compound & symmetry & functional & remark & result \\
\hline
Co$_{4}$ZnGa$_{3}$ & #123 & BEEF-vdW & - & volume of the unit cell 96.23 Å³; number of atoms in the cell 8; volume per atom 12.03 Å³ \\
Rb$_{3}$LiPu$_{2}$S$_{6}$ & #12 & r²SCAN+rVV10 & - & conventional cell volume 643.4 Å³; number of formula units Z 2 \\
Hf2GeSiO8 & I-4 & WC & - & cell volume 239.6 Å³; number of formula units Z 2 \\
AgGe$_{2}$AsS$_{6}$ & #15 & r2SCAN & - & unit cell volume 896.0 Å³; number of formula units Z 4 \\
CdHgS$_{2}$ & #160 & PBE & - & unit cell volume (hexagonal axes) 317.9 Å³; number of formula units Z 3 \\
Mg$_{4}$Ag$_{4}$Bi$_{3}$Sb & #107 & r2SCAN & - & unit-cell volume 558.0 Å³; number of formula units Z 2; volume per atom 23.25 Å³ \\
scheelite-type CaMoO$_{4}$ & #88 & r2SCAN & - & unit cell volume (Z = 4) 312.4 Å³ \\
Rb$_{3}$K$_{2}$Fe$_{3}$O$_{6}$ & #122 & PBE+U & - & unit cell volume 1119 Å³; number of formula units Z 4 \\
RbScTeSe & #1 & PBEsol & - & cell volume V 356.9 Å³; number of formula units Z 3 \\
MgP & #189 & PBEsol & - & volume of the conventional unit cell (Z = 6) 221.6 Å³ \\
chalcopyrite BeSiN$_{2}$ & - & r2SCAN & - & unit cell volume (Z = 4) 133.1 Å³ \\
ZnGa$_{2}$SnN$_{4}$ & #7 & HSE06 & - & conventional cell volume 197.6 Å³; number of formula units Z 2; volume per atom 12.35 Å³ \\
PrGa$_{2}$Al$_{2}$ & #139 & r2SCAN & - & cell volume (10 atoms) 198.3 Å³ \\
Ti$_{3}$Fe$_{2}$Pd & #123 & MACE-MPA-0 (machine-learned potential) & - & unit cell volume 83.17 Å³; number of atoms in the cell 6 \\
hexagonal CdSe & - & r2SCAN & - & conventional cell volume 115.5 Å³; number of formula units Z 2 \\
FeNi$_{3}$B$_{2}$ & #42 & HISS & not the ground state & conventional cell volume (Z = 4) 211.4 Å³ \\
cubic Laves phase CaPd$_{2}$ & - & r2SCAN & - & unit cell volume (24 atoms) 451.0 Å³; volume per atom 18.79 Å³ \\
VSnO$_{4}$ & #65 & PET-OMat-S+D3(BJ) (machine-learned potential) & - & unit cell volume 135.2 Å³; number of formula units Z 2 \\
InGa$_{5}$P$_{6}$ & #8 & MACE-MPA-0+D3(BJ) (machine-learned potential) & - & volume of the unit cell 509.2 Å³; number of atoms in the cell 24; volume per atom 21.22 Å³ \\
CdSnTe$_{2}$ & #65 & LDA & - & unit cell volume 680.1 Å³; number of formula units Z 6 \\
Na$_{7}$Co$_{2}$O$_{6}$ & #15 & r²SCAN+D4 & - & conventional cell volume (Z = 4) 834.6 Å³; volume per atom 13.91 Å³ \\
CsLiMgO$_{2}$ & #12 & HSE06 & - & unit-cell volume 308.0 Å³; number of atoms in the cell 20; volume per atom 15.40 Å³ \\
TaAgAl & #74 & PBEsol & - & unit cell volume (Z = 4) 192.3 Å³ \\
HgFe$_{2}$(AsO$_{4}$)$_{2}$(OH)$_{2}$ & #14 & r²SCAN+U & - & unit-cell volume (Z = 2) 397.8 Å³ \\
Ca$_{7}$NiGe & #187 & PBEsol & - & volume of the unit cell 316.7 Å³; number of atoms in the cell 9 \\
GeSiO4 & P2 & rigid-ion Morse (force field) & - & volume of the conventional unit cell (18 atoms) 259.1 Å³ \\
In2Al4P3Sb3 & P3m1 & rVV10 & - & conventional cell volume (12 atoms) 330.8 Å³ \\
TiTaNbC3 & I4mm & PBEsol & - & unit cell volume 127.6 Å³; number of formula units Z 2 \\
YZrAu$_{2}$ & #225 & PBEsol & - & unit cell volume (Z = 4) 332.5 Å³; volume per atom 20.78 Å³ \\
Pd$_{3}$P$_{2}$S$_{8}$ & #164 & r²SCAN+D3 & - & conventional cell volume 296.1 Å³; number of atoms in the cell 13 \\
hexagonal close-packed Sr & - & PET-MAD-S 1.6 (machine-learned potential) & - & conventional cell volume 114.3 Å³; number of atoms in the cell 2 \\
ZrPtSi & #216 & revTPSS & - & unit cell volume 224.7 Å³; number of formula units Z 4 \\